DFT results

We ran DFT (r2SCAN) on the zinc vanadium nitride Zn2VN3 (space group Cmc2_1) and found that its static k value is 16.2. When beta-V2O5 is calculated with r2SCAN and r2SCAN+rVV10, the static k value is 28.9. When V2O5 (Pmmn) is measured, the static permittivity is 13.84. We ran DFT (r2SCAN) on Ag3SF (space group R3) and found that its static k value is 12.1. We ran DFT-PBEsol on Na2LaSbTe3S (space group Pm) and found that its static k value is 26.3. We ran DFT-PBEsol on the cesium potassium zinc phosphide Cs2K2ZnP2 (space group R-3m) (biaxial ε_∥ = +0.75%, (11-20) plane) (remark: doubtful) and found that its static k value is 9.6. We ran DFT (r2SCAN) on half-Heusler TaRuSb and found that its static k value is 29.7. When NaLi3Zn2Ge2Se8 (space group P1) is calculated with DFT-PBEsol, the static k value is 8.7. When the silver magnesium zirconium fluoride Ag2MgZr2F14 (space group C2/m) is calculated with r2SCAN and HSE06, the static k value is 7.9. We ran r2SCAN and HSE06 on CrBe2 (space group P63/mmc) and found that its static k value is 22.2. We ran r2SCAN+D3 on calcite CaCO3 (space group R-3c) and found that its static k value is 8.7. Measurements on CaCO3 (R-3c) find a static permittivity of 8 (calcite, 300 K). When the rubidium calcium zinc fluoride Rb2CaZnF6 (space group Fm-3m) is calculated with r2SCAN+D4, the static k value is 7.7. When Ba2Ag2AsP (space group P-6m2) is calculated with r2SCAN and r2SCAN+rVV10, the static k value is 21.6. We ran DFT (r2SCAN) on the barium strontium yttrium oxide BaSrY4O8 (space group Pmc2_1) and found that its static k value is 18.9. When the strontium silver zinc fluoride SrAgZnF6 (space group C2/c) is calculated with r2SCAN and HSE06, the static k value is 9.4. We ran DFT-PBEsol on the potassium uranium oxide K2UO4 (space group I4/mmm) and found that its static k value is 12.9. When Ga2ZnGeO6 (space group R3) is calculated with r2SCAN+D3(BJ)-ATM, the static k value is 14.2.